- Ti3MoSi8 (P2/m): PET-OMAD-S (machine-learned potential) conventional cell volume 164.7 Å³, number of atoms in the cell 12
- Cu2ZrBi2 (P-3m1): HSE12 cell volume (Z = 1) 119.7 Å³